| formula | space group | system | functional | remark | maximum zone-center phonon frequency (no LO-TO splitting) [1/cm] |
|---|---|---|---|---|---|
| Ba2ZrSe2S2 | I4/mmm | - | r2SCAN+rVV10 | without LO-TO splitting | 352 |
| In2Al3P3Sb2 | R3m | on the lattice of Ga2Al3P3Sb2 | DFT (r2SCAN) | without LO-TO splitting | 468 |
| Li3MoO3F3 | R3 | -2% biaxial strain in the (0001) plane | DFT (r2SCAN) | without LO-TO splitting | 949 |
| Sm2Cu(SO4)2(TeO3)2 | P-1 | - | DFT (r2SCAN) | without LO-TO splitting | 1190 |
| kotulskite (PdTe) | P63/mmc | +2.4% biaxial strain in the (10-10) plane | PET-MAD-S 1.6 (machine-learned potential) | without LO-TO splitting | 141 |
| BaMgBiF | P4/nmm | +2% biaxial strain in the (001) plane | DFT-PBEsol | without LO-TO splitting | 260 |
| Zn3Fe8GaO16 | Pm | - | r2SCAN+U | without LO-TO splitting | 679 |
| K2NiF4-type Ca2SiO4 | I4/mmm | - | rigid-ion Morse (force field) | without LO-TO splitting | 844 |